Computed values

| Compound | Symmetry | Functional | Result |
|---|---|---|---|
| Ag2ZnSbS4 | I-4 | DFT (r2SCAN) | energy above the hull (EAH) 104 meV per atom; E_coh per atom 3.00 eV/atom; total DOS at the Fermi energy 0.30 per eV per atom; γ_bare 5.68 mJ/(mol K²); calculated density 4.66 g/cm³; ΔH_f (incl. SOC) -0.299 eV/atom |
| CaYZnAl | F-43m | DFT (r2SCAN) | energy above the hull (EAH) 71 meV per atom; E_coh per atom 3.14 eV/atom; total DOS at the Fermi energy 0.42 per eV per atom; γ_bare 3.96 mJ/(mol K²); calculated density 3.83 g/cm³ |